{"compound": "cubic AgAlHfPd", "space_group": "F-43m, no. 216", "method": "MACE-MPA-0 (machine-learned potential)", "VRH shear modulus G [GPa]": 25.00, "aggregate Young's modulus Y (VRH) [GPa]": 70.75, "elastic stiffness coefficient c11 [GPa]": 149.4, "elastic stiffness coefficient c12 [GPa]": 133.9, "elastic stiffness coefficient c44 [GPa]": 51.82, "Voigt-Reuss-Hill Poisson ratio ν_VRH": 0.415}